Computed values

neodymium chromium sulfide (NdCrS₃) (#62), evaluated at temperature T = 600 K | DFT-r2SCAN | intragrain lattice thermal conductivity along a for a grain size of 100 nm 1.3 W m-1 K-1 | grain-interior phonon thermal conductivity parallel to b at 100 nm grain size 3.2 W m-1 K-1 | lattice contribution to the thermal conductivity along c within one grain of size 100 nm 1.5 W m-1 K-1
Nb4MnC4 (I4/m) | DFT-r2SCAN | maximum magnetic moment on an individual atom 3.09 μ_B | magnetisation μ0M 0.00 T | abs(P(EF)) 0.00 % | energy by which FM order is favored over the best competing order -30 meV per magnetic atom
Rb3Ca2Br3Cl4 (Immm) | r2SCAN+rVV10 | energy offset between the first and second valence bands 0.10 eV
DyTaO4 (P2/c), at 300 K | DFT-r2SCAN | median mean free path Λ of thermal energy carriers 30 nm | v_median of heat-carrying phonons 2.7 km/s | median heat-carrier lifetime 10 ps
lithium iron arsenide (LiFeAs) (#129) | DFT-r2SCAN | elastic stiffness constant C11 108 GPa | elastic stiffness constant C12 19.3 GPa | elastic stiffness constant C13 27.3 GPa | elastic stiffness constant C33 95.2 GPa | elastic stiffness constant C44 28.1 GPa | elastic stiffness constant C66 49.3 GPa
TiCoPt6 (P4/mmm) | DFT-r2SCAN | mean Bader atomic volume of titanium 8.6 Å^3 | mean Bader atomic volume of cobalt 10.0 Å^3 | mean Bader atomic volume of platinum 16.6 Å^3
NaCa₄(BO₃)₃ (#40) | DFT-r2SCAN | frequency of the strongest IR mode 1270 1/cm | highest infrared intensity among the vibrational modes 2876 km/mol | total integrated IR intensity 12057 km/mol | wavenumber of the highest-lying longitudinal polar phonon 1378 1/cm
AlSCl (#160) | HSE06+BSE | EB of the lowest-lying direct exciton 0.790 eV | optical gap (lowest bright exciton) 4.504 eV | index of refraction n at a wavelength of 589 nm accounting for electron-hole attraction 2.071
ordered Rb₀.₇₅Na₀.₂₅F (#139) | r2SCAN shifted to the HSE06 gap | refractive index extrapolated to infinite wavelength 1.42 | electronic part of the relative permittivity (εel) 2.01 | n(589 nm) 1.42 | long-wavelength birefringence 0.005 | refractive-index anisotropy at 589 nm 0.005 | Abbe coefficient 91
Ta4MoFe3 (I4/mmm) | MACE-MPA-0 (machine-learned potential) | mean atomic volume 15.1 Å³/atom
barium palladium bismuth antimonide (BaPdBiSb) (#63) | r2SCAN+rVV10 | G-modulus 23.3 GPa | Young's modulus 61.8 GPa | Poisson ratio 0.33 | ρ 8.17 g/cm^3 | bulk modulus of elasticity 59.3 GPa | universal elastic anisotropy index 0.13
Sr-Ca-Pd-Pt compound SrCa₂Pd₆Pt₃ (#166) | DFT-r2SCAN | imaginary part of the interband dielectric function at 3 eV 10 | imaginary part of the interband dielectric function at 5 eV 5.2
Rb-Pb-Bi compound RbPbBi (#186) | DFT-r2SCAN | B0 19 GPa
Hf-Mo-Pd compound Hf₂MoPd (#123) | HISS | lowest Γ-point phonon frequency excluding acoustic modes (imaginary reported as negative) 56.80 1/cm
Ca-Pd-Ga compound CaPd₂Ga (#166) | DFT-r2SCAN | color coordinate L* 75 | CIE a* -2 | CIELAB yellow-blue coordinate b* -3 | C* 3
BaGdCl5 (C2/c) | r2SCAN+rVV10 (remark: the magnetic order is undecided) | net spin moment 1.00 μB per atom
lithium technetium bromide (LiTc₂Br₈) (#1) | r2SCAN+rVV10 | lithium electric field gradient (Vzz) -0.051 ×10²¹ V/m² | asymmetry parameter of the electric field gradient at Li 0.21 | absolute value of the nuclear quadrupole coupling constant of lithium 0.049 MHz | maximum lithium nuclear quadrupole resonance (NQR) frequency 0.025 MHz
La₄IrAsS₂ (#10) | r2SCAN+rVV10 | G-modulus 34.8 GPa | Young's modulus 90.1 GPa | Poisson ratio 0.30 | ρ 6.82 g/cm^3 | bulk modulus of elasticity 73.1 GPa | universal elastic anisotropy index 0.41
MgTiSn(PO4)3 (R3c) | r2SCAN+U | E_hull 39 meV/atom | ρ 3.50 g/cm^3 | formation energy with SOC -2.629 eV atom⁻¹
cesium platinum hydride (Cs₂PtH₄) (#136) | DFT-r2SCAN (remark: without LO-TO splitting) | highest Γ-point phonon frequency 2069 1/cm
FrRa2Cr2F11 (I4/mmm) | r2SCAN+U | electron effective mass 5.90 m0
Ag3Zn2Al6 (R-3m) | DFT-r2SCAN | DOS at the Fermi level 0.31 per eV per atom
monticellite (CaMgSiO4) (Pnma), neutral Mg vacancy, Mg-rich | DFT-r2SCAN | ΔEf without atomic relaxation 10.34 eV | variation of the total magnetic moment 2 μ_B
Y-Hf-Fe compound Y₂HfFe₉ (#166) | DFT-r2SCAN | minimum Fe–Fe interatomic distance 2.43 Å | dNN(Hf–Fe) 2.93 Å | dNN(Y–Fe) 2.95 Å
Y2Ru2Sn2C (C2/m) | DFT-r2SCAN | color coordinate L* 72 | CIE a* 2 | CIELAB yellow-blue coordinate b* 1 | C* 2
rubidium lithium chromium hydride (Rb₂LiCrH₆) (#164) | mTASK | max. atomic spin moment ms 3.292 μ_B
KAgO2 (Pmmm) | DFT-HSE06 | lowest Γ-point phonon frequency excluding acoustic modes (imaginary reported as negative) 80.91 1/cm
GaSiTe (#166) | QSGW with the vertex | QP energy gap at the vertex-corrected QSGW level 1.56 eV | minimum direct band gap from QSGW with vertex corrections 2.03 eV
strontium silver manganese oxide (SrAg₃Mn₄O₁₂) (#204) | r2SCAN+U | net spin moment 0.74 μB per atom
Bi7Ta3O18 (P1) | DFT-r2SCAN | mn* at 4° to the bc-plane normal 0.67 m0 | electron effective mass at 9° from the normal to the ab plane 0.90 m0 | electron effective mass me* along the b direction 1.7 m0
Pd5AuAg2 (P2/m) | OFR2 | mean density of states in a window of roughly ±0.2 eV centred on EF 1.070 states/eV per atom
Ca4IrGa3 (Pmm2) | DFT-r2SCAN | plasma frequency 3.39 eV | root-mean-square Fermi velocity 4.49 ×10⁵ m/s | electrical resistivity times electron MFP 20.3 ×10⁻¹⁶ Ω m² | lowest plasma frequency ωp 2.26 eV | largest principal plasma frequency 4.05 eV | ρλ product along the best axis 14.2 ×10⁻¹⁶ Ω m²